{"compound": "Cu(IO3)2", "space_group": "P2_1", "system": "temperature: 300 K", "method": "DFT-r2SCAN", "frequency below which heat is carried in 100 nm grains (50%) [cm-1]": 43, "frequency below which heat is carried in 100 nm grains (90%) [cm-1]": 141}
{"compound": "Co3S4", "space_group": "Fd-3m", "system": "at 300 K", "method": "DFT-r2SCAN", "frequency below which heat is carried in 100 nm grains (50%) [cm-1]": 105, "frequency below which heat is carried in 100 nm grains (90%) [cm-1]": 248}
{"compound": "MnPdAsO6", "space_group": "C2/c", "system": "temperature: 300 K", "method": "r2SCAN+U", "frequency below which heat is carried in 100 nm grains (50%) [cm-1]": 110, "frequency below which heat is carried in 100 nm grains (90%) [cm-1]": 257}
{"compound": "FeTi2O5", "space_group": "C2/c", "system": "temperature: 600 K", "method": "r2SCAN+U", "frequency below which heat is carried in 100 nm grains (50%) [cm-1]": 95, "frequency below which heat is carried in 100 nm grains (90%) [cm-1]": 370}
{"compound": "LiMn4O8", "space_group": "P2_12_12_1", "system": "temperature: 300 K", "method": "r2SCAN+U", "frequency below which heat is carried in 100 nm grains (50%) [cm-1]": 87, "frequency below which heat is carried in 100 nm grains (90%) [cm-1]": 162}
{"compound": "LiLuW2O8", "space_group": "P2/c", "system": "temperature: 600 K", "method": "DFT-r2SCAN", "frequency below which heat is carried in 100 nm grains (50%) [cm-1]": 67, "frequency below which heat is carried in 100 nm grains (90%) [cm-1]": 651}
{"compound": "SrCaZn2F8", "space_group": "I-4", "system": "temperature: 300 K", "method": "DFT-r2SCAN", "frequency below which heat is carried in 100 nm grains (50%) [cm-1]": 49, "frequency below which heat is carried in 100 nm grains (90%) [cm-1]": 208}
{"compound": "Ba2Y2O5", "space_group": "C2/m", "system": "temperature: 600 K", "method": "DFT-r2SCAN", "frequency below which heat is carried in 100 nm grains (50%) [cm-1]": 64, "frequency below which heat is carried in 100 nm grains (90%) [cm-1]": 266}
{"compound": "SrCaZnSb2", "space_group": "Cmc2_1", "system": "temperature: 300 K", "method": "r2SCAN+rVV10", "frequency below which heat is carried in 100 nm grains (50%) [cm-1]": 59, "frequency below which heat is carried in 100 nm grains (90%) [cm-1]": 151}
{"compound": "Ag6SiO4(SO4)", "space_group": "I4_1/amd", "system": "temperature: 300 K", "method": "DFT-r2SCAN", "frequency below which heat is carried in 100 nm grains (50%) [cm-1]": 45, "frequency below which heat is carried in 100 nm grains (90%) [cm-1]": 286}
{"compound": "SrAs2O6", "space_group": "P-31m", "system": "at 600 K", "method": "DFT-r2SCAN", "frequency below which heat is carried in 100 nm grains (50%) [cm-1]": 111, "frequency below which heat is carried in 100 nm grains (90%) [cm-1]": 383}
{"compound": "HfZrSeS5", "space_group": "Pm", "system": "at 600 K", "method": "r2SCAN+rVV10", "frequency below which heat is carried in 100 nm grains (50%) [cm-1]": 62, "frequency below which heat is carried in 100 nm grains (90%) [cm-1]": 149}